1. Zr2TiAl in Fm-3m: DFT-HSE06 (remark: doubtful) formation energy -0.30 eV per atom